ensemble Monte Carlo (on r²SCAN's valleys corrected by HSE06) gives Li2Cd3GeTe3Se2S in P1 (bands: hse06, direction: fastest, kelvin: 300, field: 100, length: 50) an electron peak velocity v_peak of 1.01 10⁷ cm/s, a field required for 90% of maximum electron velocity of 73 kV/cm, a drop in electron drift velocity from its peak to its value at twice the peak field of 18 %, a v_drift (electrons, F = 100 kV/cm) of 1.00 10⁷ cm/s, a mean electron energy ⟨E⟩ (F = 100 kV/cm) of 0.176 eV and an average electron velocity over the first 50 nm at 100 kV/cm of 1.08 10⁷ cm/s.

DFT-r2SCAN gives Cm4Si3S12 in R3c a Cm 6d electron count per atom (filled states) of 1.8, a Cm 5f electron count per atom (filled states) of 7.1, a centre of the filled Cm 5f band with respect to the valence band maximum of -2.59 eV, an occupation n_3p per Si atom of 2.2, an occupation n_3p per S atom of 4.6 and a band center ε_3p − E_VBM of occupied S states of -2.32 eV.

DFT-r2SCAN predicts that HfTa₂AlC₂ in P6₃/mmc has a shear modulus μ of 155 GPa and an E of 375 GPa.

DFT-HSE06 predicts that Sc₂Cd in Cmcm has a lowest optical-branch frequency at the BZ center (negative for an imaginary mode) of 38.73 1/cm.

DFT-r2SCAN predicts that YAgGe2 in P21/m has an ε1 at 633 nm of 5.8 and an imaginary part of the relative permittivity at 633 nm of 24.

r²SCAN shifted to the HSE06 gap predicts that MgAlCrS₄ in Imma has a threshold energy for direct absorption of 1 per micrometer of 3.07 eV, a computed excess of the optical onset over the energy gap of 0.28 eV, a threshold energy for direct absorption of 10 per micrometer of 3.41 eV, a direct optical absorption coefficient α at λ = 589 nm of 0.00 per μm and a limiting efficiency of a 0.5-micrometre-thick solar cell based on the direct absorption spectrum of 3.5 %.

Experimentally, HgI2 (tetragonal, P42/nmc) has a formation enthalpy of -105.4 kJ/mol (298 K). r²SCAN+rVV10 gives orange HgI₂ in P4₂/nmc a formation energy of -0.33 eV/atom.

r²SCAN+rVV10 predicts that Ag₂In₂Te₃S in C2 has a stiffness coefficient c44 of 18.6 GPa, a stiffness coefficient c55 of 12.2 GPa, a stiffness coefficient c66 of 21.6 GPa, a stiffness coefficient c15 of -6.3 GPa, a stiffness coefficient c25 of 1.1 GPa and a stiffness coefficient c35 of 4.4 GPa.